Simulation summary

With r2SCAN+rVV10, we obtain for Bi3InSe6 (space group R3m) a modulus of rigidity (G) of 15.6 GPa, a Young's modulus of 40.7 GPa, a Poisson's ratio of 0.30, a theoretical density of 7.18 g/cm3, a bulk modulus of elasticity of 30.8 GPa and a universal anisotropy factor A$_{U}$ of 0.65.

With r2SCAN, we obtain for orthorhombic LaMgNiIn$_{3}$ (space group Pmma, #51) a modulus of rigidity (G) of 42.5 GPa, a Young's modulus of 106 GPa, a Poisson's ratio of 0.24, a theoretical density of 7.06 g/cm3, a bulk modulus of elasticity of 69.0 GPa and a universal anisotropy factor A$_{U}$ of 0.42.

Calculations on Cu3Ga3Te4Se2 (space group C2) with r2SCAN+rVV10 yield a modulus of rigidity (G) of 29.1 GPa, a Young's modulus of 75.5 GPa, a Poisson's ratio of 0.30, a theoretical density of 5.90 g/cm3, a bulk modulus of elasticity of 61.8 GPa and a universal anisotropy factor A$_{U}$ of 0.74.

With r2SCAN, we obtain for orthorhombic HfZrTiIr (space group Imm2, #44) a modulus of rigidity (G) of 61.9 GPa, a Young's modulus of 162 GPa, a Poisson's ratio of 0.31, a theoretical density of 11.5 g/cm3, a bulk modulus of elasticity of 141 GPa and a universal anisotropy factor A$_{U}$ of 0.32.

Calculations on ScMoGa (space group Imma) with r2SCAN yield a modulus of rigidity (G) of 71.1 GPa, a Young's modulus of 182 GPa, a Poisson's ratio of 0.28, a theoretical density of 6.63 g/cm3, a bulk modulus of elasticity of 136 GPa and a universal anisotropy factor A$_{U}$ of 0.29.

With r2SCAN, we obtain for orthorhombic TiNbB$_{2}$ (space group Amm2, #38) a modulus of rigidity (G) of 198 GPa and a Young's modulus of 468 GPa.

Calculations on double perovskite NaLa$_{2}$TaO$_{6}$ with r2SCAN yield a modulus of rigidity (G) of 56.0 GPa, a Young's modulus of 143 GPa, a Poisson's ratio of 0.28, a theoretical density of 6.91 g/cm3, a bulk modulus of elasticity of 108 GPa and a universal anisotropy factor A$_{U}$ of 0.24.

With r2SCAN, we obtain for trigonal RbLiHfF$_{6}$ (space group P-31c, #163) a modulus of rigidity (G) of 12.2 GPa, a Young's modulus of 31.8 GPa, a Poisson's ratio of 0.30, a theoretical density of 4.17 g/cm3, a bulk modulus of elasticity of 26.7 GPa and a universal anisotropy factor A$_{U}$ of 1.2.

Calculations on Ca2Ag3 (space group Cmce) with r2SCAN yield a modulus of rigidity (G) of 17.6 GPa, a Young's modulus of 47.1 GPa, a Poisson's ratio of 0.34, a theoretical density of 5.47 g/cm3, a bulk modulus of elasticity of 48.6 GPa and a universal anisotropy factor A$_{U}$ of 0.89.

Calculations on tetragonal AuAlTe$_{2}$ (space group P4$_{2}$/m, #84) with r2SCAN+rVV10 yield a modulus of rigidity (G) of 6.7 GPa, a Young's modulus of 17.5 GPa, a Poisson's ratio of 0.30, a theoretical density of 5.99 g/cm3, a bulk modulus of elasticity of 14.6 GPa and a universal anisotropy factor A$_{U}$ of 2.8.

With r2SCAN+rVV10, we obtain for triclinic C$_{16}$H$_{20}$Mo$_{6}$N$_{6}$O$_{22}$Zn (space group P-1, #2) a modulus of rigidity (G) of 16.5 GPa, a Young's modulus of 42.6 GPa, a Poisson's ratio of 0.29, a theoretical density of 2.94 g/cm3, a bulk modulus of elasticity of 26.9 GPa and a universal anisotropy factor A$_{U}$ of 2.6.

Calculations on cubic AgRh$_{2}$S$_{4}$ (space group Fd-3m, #227) with r2SCAN yield a modulus of rigidity (G) of 17.2 GPa, a Young's modulus of 49.1 GPa, a Poisson's ratio of 0.42, a theoretical density of 5.72 g/cm3, a bulk modulus of elasticity of 108 GPa and a universal anisotropy factor A$_{U}$ of 0.04.

With r2SCAN, we obtain for Mn$_{2}$GaC MAX phase a modulus of rigidity (G) of 97.0 GPa, a Young's modulus of 243 GPa, a Poisson's ratio of 0.25, a theoretical density of 7.05 g/cm3, a bulk modulus of elasticity of 164 GPa and a universal anisotropy factor A$_{U}$ of 0.06. In the lab, Mn2GaC (P63/mmc) shows a density of 6.96 g/cm³ (theoretical density from lattice parameters).

Calculations on rhombohedral Gd$_{2}$PtAl$_{6}$Si$_{4}$ (space group R-3m, #166) with r2SCAN yield a modulus of rigidity (G) of 53.5 GPa, a Young's modulus of 134 GPa, a Poisson's ratio of 0.25, a theoretical density of 5.10 g/cm3, a bulk modulus of elasticity of 90.2 GPa and a universal anisotropy factor A$_{U}$ of 0.23.

Calculations on orthorhombic YScSe$_{3}$ (space group Cmcm, #63) with r2SCAN yield a modulus of rigidity (G) of 31.0 GPa, a Young's modulus of 81.6 GPa, a Poisson's ratio of 0.32, a theoretical density of 5.20 g/cm3, a bulk modulus of elasticity of 74.6 GPa and a universal anisotropy factor A$_{U}$ of 2.0.

Calculations on orthorhombic EuSi (space group Cmcm, #63) with r2SCAN yield a modulus of rigidity (G) of 38 GPa and a Young's modulus of 92 GPa.

With r2SCAN, we obtain for monoclinic La$_{2}$CuPtO$_{6}$ (space group C2/m, #12) a modulus of rigidity (G) of 35.4 GPa, a Young's modulus of 98.7 GPa, a Poisson's ratio of 0.39, a theoretical density of 8.33 g/cm3, a bulk modulus of elasticity of 141 GPa and a universal anisotropy factor A$_{U}$ of 3.2.

With r2SCAN, we obtain for hexagonal NdZnSn (space group P6$_{3}$/mmc, #194) a modulus of rigidity (G) of 47.7 GPa, a Young's modulus of 116 GPa, a Poisson's ratio of 0.21, a theoretical density of 7.33 g/cm3, a bulk modulus of elasticity of 65.4 GPa and a universal anisotropy factor A$_{U}$ of 0.50.

With r2SCAN, we obtain for defect chalcopyrite HgGa$_{2}$S$_{4}$ a modulus of rigidity (G) of 23 GPa and a Young's modulus of 59 GPa.

Calculations on orthorhombic Sc$_{6}$PtAg$_{5}$ (space group Immm, #71) with r2SCAN yield a modulus of rigidity (G) of 35.5 GPa, a Young's modulus of 94.9 GPa, a Poisson's ratio of 0.34, a theoretical density of 7.13 g/cm3, a bulk modulus of elasticity of 97.2 GPa and a universal anisotropy factor A$_{U}$ of 0.50.

With r2SCAN, we obtain for CaLaScSi2 (space group P4/mbm) a modulus of rigidity (G) of 49 GPa and a Young's modulus of 117 GPa.

Calculations on wolframite-type InNbO$_{4}$ with r2SCAN+rVV10 yield a modulus of rigidity (G) of 69 GPa and a Young's modulus of 184 GPa.

With r2SCAN+U, we obtain for trigonal PbCoOsO$_{6}$ (space group P312, #149) a modulus of rigidity (G) of 50.8 GPa, a Young's modulus of 130 GPa, a Poisson's ratio of 0.28, a theoretical density of 8.01 g/cm3, a bulk modulus of elasticity of 84.4 GPa and a universal anisotropy factor A$_{U}$ of 1.2.

Calculations on monoclinic TlAlF$_{4}$ (space group C2/c, #15) with r2SCAN yield a modulus of rigidity (G) of 30.3 GPa, a Young's modulus of 75.9 GPa, a Poisson's ratio of 0.25, a theoretical density of 6.25 g/cm3, a bulk modulus of elasticity of 51.1 GPa and a universal anisotropy factor A$_{U}$ of 1.1. In experiments on TlAlF4 (phase not stated), the density is 6.1 g/cm³.